DFT results

Im-3m Mo(111) grown on R-3m Bi2Te2Se(0001) | r2SCAN+rVV10 | shortest distance across 2.79 Å
Im-3m K(110) grown on C2/m Y2Si2O7(110) | r2SCAN+rVV10 | shortest distance across 2.67 Å | interface dipole 0.113 eV
P6/mmm TaB2(10-11) grown on C2/m Gd3BiO3(001) | r2SCAN+rVV10 | shortest distance across 2.50 Å | interface dipole 2.23 eV
Fm-3m Cu(110) grown on Pnma LaYO3(001) | r2SCAN+rVV10 | shortest distance across 2.02 Å
Fm-3m ThN(100) grown on R-3m Bi2Te3(0001) | r2SCAN+rVV10 | shortest distance across 3.23 Å
Fm-3m HfN(100) on P-3m1 CaMg2N2(0001) | r2SCAN+rVV10 | shortest distance across 2.14 Å | interface dipole 1.51 eV
P3121 GeO2(10-11) grown on P-421m BaSe3(001) | r2SCAN+rVV10 | shortest distance across 2.30 Å
Cmcm ZrSi(001) on Cmce FeSi2(010) | r2SCAN+rVV10 | shortest distance across 2.25 Å | interface dipole -1.19 eV
I41/amd Sn(110) on P-4m2 Si3Ge(210) [diamond structure (310)] | r2SCAN+rVV10 | shortest distance across 2.58 Å | interface dipole -0.52 eV
Pm-3m RuAl(100) grown on P42/mnm SnO2(100), lattice match 2 | r2SCAN+rVV10 | shortest distance across 1.80 Å | interface dipole -1.63 eV
Fm-3m Cu(111) grown on P63mc CdSe(0001)A, lattice match 2 | r2SCAN+rVV10 | shortest distance across 2.68 Å | interface dipole 0.610 eV
R-3 La4Ti3O12(10-14) on R-3c LaAlO3(01-12), fit 3 | r2SCAN+rVV10 | shortest distance across 2.03 Å
P63/mmc Cr2AlC(0001) grown on I-42m Cu2CdGeTe4(110) | r2SCAN+rVV10 | shortest distance across 2.47 Å | interface dipole -0.04 eV
Fm-3m Ir(100) grown on I4/mmm K2UO4(001) | r2SCAN+rVV10 | shortest distance across 2.98 Å | interface dipole 2.37 eV
Fm-3m Pb(100) on C2/m Sb2AsS2(20-1) | r2SCAN+rVV10 | shortest distance across 3.17 Å | interface dipole -0.327 eV
Fm-3m Au(111) grown on I4/mcm Ba3SiO5(110), lattice match 2 | r2SCAN+rVV10 | shortest distance across 2.24 Å | interface dipole 2.59 eV